ZrSeTe (No. 164); rVV10; conventional cell volume: 171.2 Å³; number of formula units Z: 2
PdCuHf$_2$ (No. 225); DFT-r2SCAN; unit cell volume: 279.8 Å³; number of atoms in the cell: 16
CdS$_2$C$_2$N$_2$ (No. 12); r2SCAN+D4; unit cell volume (Z = 2): 266.6 Å³
GaTiAs (No. 129); DFT (LDA); unit cell volume (Z = 2): 95.40 Å³
TiTa$_2$C$_3$ (No. 71); DFT-PBEsol; volume of the unit cell (Z = 2): 127.4 Å³
CaAlSiO4(OH) (P212121); DFT-r2SCAN; volume of the conventional unit cell: 341.3 Å³; number of formula units Z: 4
Sn$_2$SeBr$_2$ (No. 12); r2SCAN+rVV10; unit-cell volume: 619.4 Å³; number of atoms in the cell: 20
SnPd$_2$Y (No. 225); optB88-vdW; conventional cell volume: 319.6 Å³; number of atoms in the cell: 16; volume per atom: 19.97 Å³
SnBeK$_2$S$_4$ (No. 121); r2SCAN+rVV10; conventional cell volume: 361.9 Å³; number of atoms in the cell: 16
B$_2$NP (No. 156); DFT-r2SCAN; unit cell volume (Z = 1): 35.14 Å³
FeCo$_2$O$_4$ (No. 74); DFT-r2SCAN; unit cell volume (28 atoms): 277.2 Å³; volume per atom: 9.900 Å³
AgKRb$_2$Cl$_4$ (No. 63); r2SCAN+rVV10; cell volume (32 atoms): 1007 Å³; volume per atom: 31.46 Å³
CaY$_2$Se$_4$ (No. 227); MACE-MPA-0 (machine-learned potential); volume of the unit cell (Z = 8): 1758 Å³; volume per atom: 31.39 Å³
In3GaP4 (P3m1); MACE-MPA-0 (machine-learned potential); unit cell volume (8 atoms): 202.3 Å³
AuPt$_3$ (No. 65); r2SCAN+SOC; volume of the conventional unit cell: 126.1 Å³; number of atoms in the cell: 8; volume per atom: 15.76 Å³
ordered TiVGe$_{0.5}$Si$_{0.5}$ (No. 99); HISS; unit cell volume (6 atoms): 85.71 Å³
AlInTe$_2$ (No. 140); DFT-HSE06; unit cell volume: 493.9 Å³; number of formula units Z: 4
Ga$_4$P$_3$Sb (No. 38); SevenNet-l3i5 (machine-learned potential); cell volume V: 364.2 Å³; number of formula units Z: 2
RuNbAs (No. 62); DFT-r2SCAN; volume of the conventional unit cell: 183.7 Å³; number of formula units Z: 4
MoW (No. 65); DFT-r2SCAN; unit-cell volume: 63.36 Å³; number of formula units Z: 2
ZrRuSr$_2$O$_6$ (No. 123); DFT-PBE; conventional cell volume (10 atoms): 135.5 Å³
Nb6MoZn (I4/mmm); DFT-r2SCAN; volume of the conventional unit cell: 276.8 Å³; number of atoms in the cell: 16
Pb$_2$BaCs$_2$Te$_4$ (No. 12); DFT-HSE06; volume of the unit cell: 813.6 Å³; number of atoms in the cell: 18; volume per atom: 45.20 Å³
PtTi (P213); DFT-r2SCAN; cell volume V: 129.0 Å³; number of formula units Z: 4; volume per atom: 16.13 Å³
Ni$_2$Cu$_5$Co (No. 139); DFT-PBEsol; unit cell volume: 175.1 Å³; number of atoms in the cell: 16
BaO$_2$ (No. 12); DFT-PBEsol; conventional cell volume: 96.15 Å³; number of atoms in the cell: 6
Mn$_4$O$_3$F$_4$ (No. 43); r2SCAN+U; cell volume V: 1028 Å³; number of formula units Z: 8
Ag4SnSb (C2/m); DFT-r2SCAN; unit-cell volume: 248.3 Å³; number of formula units Z: 2
CuIr$_2$Sc$_3$ (No. 164); DFT-r2SCAN; unit cell volume (6 atoms): 100.0 Å³
AlScO$_3$ (No. 63); DFT-r2SCAN; unit-cell volume: 181.6 Å³; number of formula units Z: 4; volume per atom: 9.080 Å³
BiInSrBaSe$_6$ (No. 216); MACE-MPA-0 (machine-learned potential); cell volume V: 1290 Å³; number of atoms in the cell: 40
RhTiSi (No. 62); PET-OMat-S (machine-learned potential); cell volume V: 174.7 Å³; number of atoms in the cell: 12